{"compound": "La3MgPt2AuIn2", "space_group": "Amm2", "method": "r²SCAN", "ε2 at 0.5 eV excluding the intraband (Drude) term": 67, "ε2 at 0.75 eV excluding the intraband (Drude) term": 33, "ε2 at 1 eV excluding the intraband (Drude) term": 26, "ε2 at 1.25 eV excluding the intraband (Drude) term": 30, "ε2 at 1.5 eV excluding the intraband (Drude) term": 29, "ε2 at 2 eV excluding the intraband (Drude) term": 17}
{"compound": "SrPb2As2", "space_group": "R-3m", "method": "r2SCAN+rVV10", "ε2 at 0.5 eV excluding the intraband (Drude) term": 1.8, "ε2 at 0.75 eV excluding the intraband (Drude) term": 1.9, "ε2 at 1 eV excluding the intraband (Drude) term": 2.3, "ε2 at 1.25 eV excluding the intraband (Drude) term": 3.3, "ε2 at 1.5 eV excluding the intraband (Drude) term": 7.0, "ε2 at 2 eV excluding the intraband (Drude) term": 9.9}
{"compound": "BaZn3Ge2", "space_group": "C2/m", "method": "r²SCAN", "ε2 at 3 eV excluding the intraband (Drude) term": 19, "ε2 at 5 eV excluding the intraband (Drude) term": 6.6}
{"compound": "Ag4AsSe5", "space_group": "I4", "method": "r²SCAN", "ε2 at 0.5 eV excluding the intraband (Drude) term": 106, "ε2 at 0.75 eV excluding the intraband (Drude) term": 37, "ε2 at 1 eV excluding the intraband (Drude) term": 16, "ε2 at 1.25 eV excluding the intraband (Drude) term": 8.5, "ε2 at 1.5 eV excluding the intraband (Drude) term": 6.3, "ε2 at 2 eV excluding the intraband (Drude) term": 5.3}
{"compound": "ScCuZn3", "space_group": "P21/m", "method": "r²SCAN", "ε2 at 3 eV excluding the intraband (Drude) term": 13, "ε2 at 5 eV excluding the intraband (Drude) term": 9.8}
{"compound": "CuAg2Au", "space_group": "P4mm", "method": "r²SCAN", "ε2 at 3 eV excluding the intraband (Drude) term": 5.2, "ε2 at 5 eV excluding the intraband (Drude) term": 4.3}
{"compound": "CaPdPtSi2", "space_group": "I-4m2", "method": "r²SCAN", "ε2 at 0.5 eV excluding the intraband (Drude) term": 56, "ε2 at 0.75 eV excluding the intraband (Drude) term": 49, "ε2 at 1 eV excluding the intraband (Drude) term": 38, "ε2 at 1.25 eV excluding the intraband (Drude) term": 22, "ε2 at 1.5 eV excluding the intraband (Drude) term": 16, "ε2 at 2 eV excluding the intraband (Drude) term": 11}
{"compound": "Cu2NiTe3", "space_group": "P21/m", "method": "r2SCAN+rVV10", "ε2 at 0.5 eV excluding the intraband (Drude) term": 60, "ε2 at 0.75 eV excluding the intraband (Drude) term": 38, "ε2 at 1 eV excluding the intraband (Drude) term": 36, "ε2 at 1.25 eV excluding the intraband (Drude) term": 23, "ε2 at 1.5 eV excluding the intraband (Drude) term": 15, "ε2 at 2 eV excluding the intraband (Drude) term": 8.1}
{"compound": "SrRhCuIn", "space_group": "R3m", "method": "r²SCAN", "ε2 at 3 eV excluding the intraband (Drude) term": 6.5, "ε2 at 5 eV excluding the intraband (Drude) term": 3.9}
{"compound": "LuPt2B", "space_group": "P6222", "method": "r²SCAN", "ε2 at 3 eV excluding the intraband (Drude) term": 13, "ε2 at 5 eV excluding the intraband (Drude) term": 10}
{"compound": "HfTaNiSi2", "space_group": "C2/m", "method": "r²SCAN", "ε2 at 3 eV excluding the intraband (Drude) term": 16, "ε2 at 5 eV excluding the intraband (Drude) term": 12}
{"compound": "SrMg2", "space_group": "Imma", "method": "r²SCAN", "ε2 at 3 eV excluding the intraband (Drude) term": 3.3, "ε2 at 5 eV excluding the intraband (Drude) term": 1.8}
{"compound": "CaCu6Al6", "space_group": "Immm", "method": "r²SCAN", "ε2 at 3 eV excluding the intraband (Drude) term": 17, "ε2 at 5 eV excluding the intraband (Drude) term": 6.4}
{"compound": "Hf2MoC3", "space_group": "P-3m1", "method": "r²SCAN", "ε2 at 0.5 eV excluding the intraband (Drude) term": 6.8, "ε2 at 0.75 eV excluding the intraband (Drude) term": 22, "ε2 at 1 eV excluding the intraband (Drude) term": 63, "ε2 at 1.25 eV excluding the intraband (Drude) term": 43, "ε2 at 1.5 eV excluding the intraband (Drude) term": 27, "ε2 at 2 eV excluding the intraband (Drude) term": 14}
{"compound": "TaVB4", "space_group": "Immm", "method": "r²SCAN", "ε2 at 0.5 eV excluding the intraband (Drude) term": 109, "ε2 at 0.75 eV excluding the intraband (Drude) term": 85, "ε2 at 1 eV excluding the intraband (Drude) term": 66, "ε2 at 1.25 eV excluding the intraband (Drude) term": 48, "ε2 at 1.5 eV excluding the intraband (Drude) term": 36, "ε2 at 2 eV excluding the intraband (Drude) term": 17}
{"compound": "BaCu4Ga4", "space_group": "I4/m", "method": "r²SCAN", "ε2 at 3 eV excluding the intraband (Drude) term": 13, "ε2 at 5 eV excluding the intraband (Drude) term": 6.0}